First-principles data

Tl<sub>6</sub>Hg<sub>3</sub>SeS<sub>2</sub> (C2/m) by r²SCAN+rVV10 => ε′(633 nm) 14, imaginary part of the relative permittivity at 633 nm 10
Sn<sub>2</sub>AgSe<sub>4</sub> (I-4) by r²SCAN+rVV10 => minimum tin–selenium bond distance d<sub>min</sub> 2.56 Å, minimum silver–selenium bond distance d<sub>min</sub> 2.66 Å